Calculated properties

r2SCAN meta-GGA gives Ni$_{2}$VS$_{4}$ in Imma a shear modulus μ of 45.7 GPa, an elastic modulus (E) of 117 GPa, a Poisson's ratio of 0.28, a calculated density of 4.41 g/cm³, a bulk modulus of 86.2 GPa and a universal anisotropy index A^U of 0.13.
r2SCAN meta-GGA predicts that CaLaInSn in Pmmm has an occupation n_5p per In atom of 2.2, an occupied In 5p band center relative to the Fermi level of -1.74 eV, an occupation n_5s per Sn atom of 1.5, an occupied Sn 5s band center relative to the Fermi level of -7.21 eV, an occupation n_5p per Sn atom of 3.1 and an occupied Sn 5p band center relative to the Fermi level of -1.93 eV.
PET-OMAD-S (machine-learned potential) predicts that BaCu$_{4}$As$_{2}$ in Cmmm (-1.2% biaxial strain in the (100) plane) has a lowest ω$_{opt}$(Γ) (< 0 if imaginary) of 25.47 cm⁻¹.
r2SCAN meta-GGA gives HfTa$_{2}$Ir$_{9}$ in P4/mmm a lightness in the CIE L*a*b* color space of 78, a CIE 1976 a* coordinate of -2, a b* coordinate in CIELAB colour space of -4 and a chroma in the CIE L*a*b* colour space of 5.
r2SCAN meta-GGA predicts that V$_{2}$CrNi in P4/mmm has an electric field gradient V$_{zz}$ at V of 2.23 ×10²¹ V/m², an EFG asymmetry parameter η at the V site of 0.04, a V NQCC (absolute value) of 2.80 MHz, a highest ν$_{NQR}$(V) of 0.600 MHz, an electric field gradient V$_{zz}$ at Cr of -2.65 ×10²¹ V/m² and an EFG asymmetry parameter η at the Cr site of 0.00.
r²SCAN+U gives AgCuCrF$_{6}$ in C2/c an Ag RMS displacement per axis at 0 K of 0.047 angstrom, a Cu RMS displacement per axis at 0 K of 0.047 angstrom, a Cr RMS displacement per axis at 0 K of 0.044 angstrom and a F RMS displacement per axis at 0 K of 0.068 angstrom.
r2SCAN meta-GGA predicts that CuHPO4 in R-3 has an energy above the convex hull of 0.0 meV per atom, a cohesion energy of 4.65 eV atom⁻¹ and a calculated density of 3.21 g/cm³.
G₀W₀@r²SCAN gives Co$_{2}$SbTe$_{2}$ in P6$_{3}$/mmc a hot-electron lifetime at 2 eV (G0W0) of 5.0 fs, a G0W0 electron inelastic scattering length at 2 eV of 2.3 nm, a G0W0 electron inelastic scattering length at 5 eV of 2.2 nm, a G0W0 quasiparticle lifetime of holes 2 eV below the Fermi level of 2.6 fs and a G0W0 hole inelastic mean free path at 2 eV of 0.5 nm.
r2SCAN meta-GGA predicts that Mg$_{3}$ZrPd$_{4}$ in P4/mmm has a plasma frequency of 5.24 eV, a Fermi velocity v$_{F}$ (rms) of 5.70 ×10⁵ m/s, an electrical resistivity times electron MFP of 11.7 ×10⁻¹⁶ Ω m², a minimum plasma energy ħω_p of 4.86 eV, a maximum Drude plasma frequency of 5.41 eV and a ρ$_{0λ}$ along the best axis of 10.2 ×10⁻¹⁶ Ω m².
r2SCAN meta-GGA gives Sr$_{2}$Pt$_{2}$Zn$_{15}$ in R$\bar{3}$m an average QTAIM atomic volume of Sr of 18.1 Å³, an average QTAIM atomic volume of Pt of 21.4 Å³ and an average QTAIM atomic volume of Zn of 15.6 Å³.
GGA-PBEsol gives Mn$_{2}$Al$_{2}$Ge in P$\bar{3}$m1 a shear sound speed (polycrystalline) of 3.481 km s⁻¹ and an elastic Debye temperature θ$_{D}$ of 474.7 K.
HSE06 hybrid DFT predicts that S on Si's site next to Zn on Si's site in diamond cubic Si in Fd-3m has a transition level ε(1+/0) measured from the VBM of 0.04 eV and a transition level ε(1+/0) measured down from the CBM of 1.10 eV.
GGA-PBEsol predicts that BaMgPd$_{2}$Zn$_{2}$ in P$\bar{3}$m1 (+1% biaxial strain in the (11-20) plane) has a lowest ω$_{opt}$(Γ) (< 0 if imaginary) of 58.56 cm⁻¹.
r2SCAN meta-GGA predicts that SrNiOS in P4/nmm (at 300 K) has a κ$_{L}$,a of 7.2 W/m-K, a phonon thermal conductivity along b of 7.2 W/m-K and a κ$_{L}$,c of 2.4 W/m-K.
r2SCAN meta-GGA gives ZrRhAu in I4mm a mean atomic volume of 18 A^3/atom.
r2SCAN meta-GGA gives the (110) surface of RuNbO4 in I41md a γ$_{surf}$ of 1.4 J/m^2.
r²SCAN+rVV10 gives LaBi$_{3}$ in Cmcm a plasma frequency of 5.53 eV, a Fermi velocity v$_{F}$ (rms) of 8.15 ×10⁵ m/s, an electrical resistivity times electron MFP of 14.6 ×10⁻¹⁶ Ω m², a minimum plasma energy ħω_p of 4.17 eV, a maximum Drude plasma frequency of 6.41 eV and a ρ$_{0λ}$ along the best axis of 11.7 ×10⁻¹⁶ Ω m².
r²SCAN+rVV10 gives tetragonal BaTiO$_{3}$(100) deposited on orthorhombic PdP$_{2}$O$_{6}$(210) a work of separation (WoS) of 0.759 J/m^2, a minimum atom–atom distance between film and substrate of 2.74 angstrom and an interface dipole potential of -3.68 eV.
r2SCAN meta-GGA predicts that CaTiIr$_{2}$ in P4/mmm has a wavelength at the reflectance minimum of 630 nm and a reflectivity at the bottom of the spectral dip of 46 %.
r²SCAN with HSE06 band edges predicts that the a-ZrO$_{2}$–crystalline AlNb interface (remark: a learned potential made the glass; doubtful) has a hole injection barrier of 4.003 eV.
PET-OMAD-S (machine-learned potential) predicts that CdHg2Zn2Te5 in R3m has a mean atomic volume of 32 A^3/atom.
r2SCAN meta-GGA gives YbPt2 in Fd-3m a lightness in the CIE L*a*b* color space of 77, a CIE 1976 a* coordinate of 1, a b* coordinate in CIELAB colour space of 3 and a chroma in the CIE L*a*b* colour space of 3.
HSE06 hybrid DFT predicts that Cs$_{2}$NdGdS$_{4}$ in P$\bar{3}$m1 (remark: 4f levels left out) has a theoretical smallest direct band-gap energy E$_{g}$,dir of 3.06 eV.
r²SCAN+rVV10 predicts that SrCaNiZn in R3m has an occupation n_3d per Ni atom of 9.2, an occupied Ni 3d band center relative to the Fermi level of -1.56 eV, an occupation n_3d per Zn atom of 10 and an occupied Zn 3d band center relative to the Fermi level of -7.39 eV.
r2SCAN meta-GGA gives Ba$_{8}$Rh$_{2}$Au$_{3}$ in C2/m an electronic density of states N(E$_{F}$) with SO coupling of 0.60 per eV per atom.
r²SCAN+rVV10 predicts that Na2AmCl6 in P42/mnm has an energy above the convex hull of 37 meV per atom, a cohesion energy of 3.43 eV atom⁻¹, a calculated density of 3.39 g/cm³ and a ΔE$_{f}$ with SOC of -2.042 eV atom⁻¹.
r²SCAN+rVV10 predicts that orthorhombic Pd$_{3}$Te$_{2}$(010) deposited on trigonal MgI$_{2}$(01$\bar{1}$1) (remark: this method failed a lab check: work of separation) has a work of separation (WoS) of 0.519 J/m^2.
WC gives a Cu$_{\mathrm{Mg}}$ center in magnesium germanium phosphide in I$\bar{4}$2d (1 in 10) (remark: doubtful: it includes the strain energy of another functional's geometry) a substitution energy of 1.7 eV.
r²SCAN+U+rVV10 gives KTl$_{2}$MoCl$_{6}$ in R$\bar{3}$m a Mo-site μ$_{spin}$ magnitude (incl. SOC) of 2.13 μB.
HSE06 hybrid DFT gives the (30-1) surface of CdZnTe2 in Cm (ending in ZnTe (out of CdZnTe2) over CdZnTe2, from the bulk band edges) an E$_{vac}$ − E$_{VBM}$ of 5.7 eV.
HSE06 hybrid DFT gives a vacancy of Si next to interstitial H in HfSiO4 in I41/amd (remark: v_Si(-4) may not be converged; v_Si can rearrange into a lower defect) an E$_{b}$ for (Vac$_{\mathrm{Si}}$-H$_{\mathrm{i}}$)′′′ from Vac$_{\mathrm{Si}}$′′′′ + H$_{\mathrm{i}}^{•}$ (> 0 is attractive) of 3.83 eV.
rev-vdW-DF2 predicts that WMo$_{2}$S$_{5}$Te in P3m1 has a mean atomic volume of 19 A^3/atom.